{"compound": "La2FeGa2Ge4 (lanthanum iron gallium germanide)", "space_group": "I4/mmm", "method": "r2SCAN+SOC", "MAE [meV per magnetic atom]": 0.20}